Calculations on Ti₃CO₃ [P2₁/m] with r²SCAN yield a unit cell volume (Z = 2) of 149.0 Å³ and a volume per atom of 10.64 Å³.

Calculations on Pt2Au2ZrO5 [Pmn21] with r²SCAN yield a unit-cell volume (Z = 4) of 529.6 Å³.

With MACE-MPA-0 (machine-learned potential), we obtain for Ca₂SeH₂ [I4/mmm] a conventional cell volume of 168.0 Å³ and a number of formula units Z of 2.

Calculations on NaAg₃ZrS₄ [P4̄3m] with r²SCAN yield a unit-cell volume (Z = 1) of 228.2 Å³.

Calculations on K₂NaInBi₂ [P4̄m2] with r²SCAN+rVV10 yield a cell volume (6 atoms) of 206.9 Å³ and a volume per atom of 34.49 Å³.

Calculations on SrMgSn [Pnma] with PET-OMAD-S (machine-learned potential) yield a unit cell volume of 344.5 Å³ and a number of atoms in the cell of 12.

Calculations on Pd₇GeSb₂ [I4/mmm] with r²SCAN yield a unit-cell volume (20 atoms) of 348.2 Å³ and a volume per atom of 17.41 Å³.

With GGA-PBEsol, we obtain for C15 ZrMo₂ [Fd3̄m] a unit cell volume of 427.9 Å³ and a number of formula units Z of 8.

With r²SCAN, we obtain for B₄Si₄Ge₄AsP₃ [P4̄] a volume of the conventional unit cell (Z = 1) of 259.5 Å³.

With PBE+D3(BJ), we obtain for Hf₂TaS₅Se [Cm] a cell volume (18 atoms) of 375.2 Å³ and a volume per atom of 20.84 Å³.

Calculations on Ti₃AuIn₂ [P4/mmm] with PET-OMat-S (machine-learned potential) yield a unit cell volume (6 atoms) of 111.0 Å³.

With r²SCAN+SOC, we obtain for HfTiZnIn [P4mm] a cell volume (Z = 1) of 73.16 Å³.

Calculations on Rh₃Te [P6₃/mmc] with GGA-PBE yield a unit cell volume of 126.6 Å³ and a number of formula units Z of 2.

With rev-vdW-DF2, we obtain for HfSi₃C₂Ge₂ [P3m1] a cell volume V (Z = 1) of 123.7 Å³.

With BLYP+D3(BJ)+SOC, we obtain for SbAsP6 [R3] a cell volume (hexagonal axes) of 502.7 Å³ and a number of formula units Z of 3.

Calculations on SrHfPd₂ [P4/mmm] with HSE yield a volume of the conventional unit cell (Z = 1) of 87.84 Å³.

Calculations on NbTe4 [P4/mcc] with vdW-DF-cx yield a conventional cell volume of 290.8 Å³ and a number of atoms in the cell of 10.

With EAM (force field), we obtain for Co₄PtPd₄ [I4/mmm] a unit-cell volume of 238.7 Å³, a number of atoms in the cell of 18 and a volume per atom of 13.26 Å³.

Calculations on WAlO4 [I41/a] with GGA-PBEsol yield a unit cell volume of 487.3 Å³ and a number of formula units Z of 8.

Calculations on Si2GeSn [Cm] with PET-OMat-S (machine-learned potential) yield a volume of the unit cell of 159.8 Å³ and a number of formula units Z of 2.

With DFT-LDA, we obtain for MgCdSe2 [P-4m2] a unit cell volume of 210.8 Å³ and a number of formula units Z of 2.

Calculations on Cu₃Mg(OH)₆Cl₂ [P3̄m1] with r²SCANh yield a unit cell volume (Z = 1) of 193.7 Å³.

Calculations on LuTiAl₂O₆ [P4/mmm] with GGA-PBEsol yield a cell volume (Z = 1) of 95.29 Å³.

Calculations on CaPbSe₂ [Cmmm] with r²SCAN+SOC yield a unit cell volume of 223.1 Å³ and a number of formula units Z of 2.

Calculations on TaWB₂ [Amm2] with DFT-LDA yield a cell volume of 83.68 Å³ and a number of atoms in the cell of 8.

Calculations on KNiO₂ [C2/m] with r²SCAN+U yield a volume of the unit cell (16 atoms) of 274.9 Å³.

Calculations on TeSe [P4/mmm] with optB88-vdW yield a unit cell volume (Z = 1) of 57.57 Å³.

With r²SCAN, we obtain for Nb₃Ru₂Al₇ [Fmmm] a cell volume of 741.1 Å³ and a number of atoms in the cell of 48.

Calculations on CeAg3Bi2 [P-3m1] with GGA-PBEsol yield a unit cell volume (Z = 1) of 140.8 Å³.

Calculations on Tl₂SrO₂ [P6₃mc] with rev-vdW-DF2 yield a unit cell volume of 210.8 Å³ and a number of atoms in the cell of 10.

Calculations on BaInGe [P3m1] with GGA-PBEsol yield a cell volume (3 atoms) of 91.56 Å³.

With r²SCAN, we obtain for La₃Mg₄Lu [P4/mmm] a unit-cell volume (8 atoms) of 239.3 Å³.